First-principles data

Formula  Symmetry  Theory  Remark  Result
Hf4IrBi2  I4/mcm  r²SCAN  -  volume of the unit cell 653.8 Å³; number of atoms in the cell 28
Zr2AgAl  I4/mmm  PBEsol  -  unit cell volume (Z = 2) 151.5 Å³
K<sub>6</sub>SbPTe<sub>8</sub>  Amm2, No. 38  r²SCAN  -  unit cell volume (Z = 2) 1236 Å³
Pt<sub>5</sub>Ni<sub>3</sub>Ge<sub>2</sub>Si<sub>6</sub>  Pm, No. 6  PET-OMat-S (machine-learned potential)  -  cell volume 233.4 Å³; number of atoms in the cell 16; volume per atom 14.59 Å³
inverse perovskite Ba<sub>3</sub>SiO  -  r²SCAN+rVV10  -  volume of the conventional unit cell (20 atoms) 607.4 Å³
ZrTi<sub>2</sub>CuCd<sub>2</sub>  I4/mmm, No. 139  HISS  doubtful: it relaxed to a cell whose proportions differ from the given one's by over 8%  volume of the conventional unit cell 453.3 Å³; number of atoms in the cell 24; volume per atom 18.89 Å³
ScGe<sub>2</sub>SbSe<sub>5</sub>  P3m1, No. 156  rev-vdW-DF2  -  unit cell volume 216.1 Å³; number of formula units Z 1
Ni<sub>3</sub>Au<sub>4</sub>  I4/mmm, No. 139  r²SCAN  -  unit cell volume (Z = 2) 203.4 Å³; volume per atom 14.53 Å³